Simulation summary

We ran r2SCAN with HSE06 band edges on F(O) in fergusonite NbLaO4 (Wyckoff site 8f, x = 0.15, y = 0.29, z = 0.66, optimal growth conditions for forming this defect) and found that its formation energy (charge +1, Fermi level at VBM) is -3.11 eV, its formation energy (charge 0, Fermi level at VBM) is 1.07 eV and its formation energy (charge -1, Fermi level at VBM) is 5.73 eV.

We ran r2SCAN with HSE06 band edges on V(Si) in ordered Ge0.125Si0.875 (P-43m, cubic) (3c site (0, 0.5, 0.5), most favorable growth conditions for this defect) (remark: further charges may be stable) and found that its formation energy (charge +2, Fermi level at VBM) is 4.35 eV, its formation energy (charge +1, Fermi level at VBM) is 4.13 eV, its formation energy (charge 0, Fermi level at VBM) is 4.07 eV and its formation energy (charge -2, Fermi level at VBM) is 6.02 eV.